r²SCAN gives Zr₂MgY (P4mm, No. 99) an interband ε_2 at 3 eV of 12 and an interband ε_2 at 5 eV of 5.1. HSE gives a (10-10)-oriented surface of SrSiV₂O₈ (P-3, No. 147) (13.8 Å thick film) an E_vac − E_CBM of 4.81 eV.